Al6MoO12 (#148) by r2SCAN+D3(BJ) (remark: doubtful) → hole mass (harmonic mean over directions) 1.018 m_e
Na6PbO5 (#107) by DFT-r2SCAN → bulk modulus 68 GPa
Pd12CuAu6 (#148) by DFT-r2SCAN → nearest neighbours (Pd–Pd) 2.74 Å, nearest neighbours (Pd–Cu) 2.75 Å, nearest neighbours (Pd–Au) 2.80 Å
MgSc2SnO6 (#146), at 600 K by DFT-r2SCAN → frequency below which heat is carried in 100 nm grains (50%) 92 cm-1, frequency below which heat is carried in 100 nm grains (90%) 260 cm-1